La5Ni2 in C2/c, no. 15, temperature: melting, phases: both by ab initio molecular dynamics (r²SCAN, at a learned potential's melting point) => volume per atom of the crystalline phase at the predicted melting temperature (DFT-MD) 30.01 Å^3/atom